First-principles data

* lutetium bismuthide (space group Pm-3m): PBEsol unit cell volume (2 atoms) 53.83 Å³